formula; symmetry; method; result
Zr5CrSb2; I4/mcm; PBE; "unit cell volume (32 atoms) 688.3 Å³; volume per atom 21.51 Å³"
CsK2PaF8; I-4m2; r²SCAN; "unit cell volume (24 atoms) 457.2 Å³; volume per atom 19.05 Å³"
RhNi4Al5; P4/mmm; PET-OMat-S (machine-learned potential); "unit cell volume 123.5 Å³; number of atoms in the cell 10; volume per atom 12.35 Å³"
zinc tin trioxide (ZnSnO3); Pnma; r²SCAN; "unit cell volume 220.0 Å³; number of atoms in the cell 20"
SbGaO3; Cm; r²SCAN; "unit cell volume (Z = 2) 130.9 Å³; volume per atom 13.09 Å³"
ReMoO6; Cmmm; PBE; unit cell volume (Z = 6) 719.4 Å³
V2CS; P6_3/mmc; HSE06; unit cell volume (8 atoms) 89.16 Å³
Li2TeO4; Cmcm; SevenNet-0 (machine-learned potential); unit cell volume (28 atoms) 345.8 Å³
PtReS4; P2/m; vdW-DF-cx; "unit cell volume 105.3 Å³; number of atoms in the cell 6"
sodium indate (NaInO2); R-3m; HSE06; "unit cell volume (hexagonal axes, Z = 3) 149.0 Å³; volume per atom 12.42 Å³"
Li4AgAuF10; Amm2; PBE; unit cell volume (Z = 2) 479.7 Å³
AuAgF6; P312; PBEsol; "unit cell volume 115.7 Å³; number of atoms in the cell 8"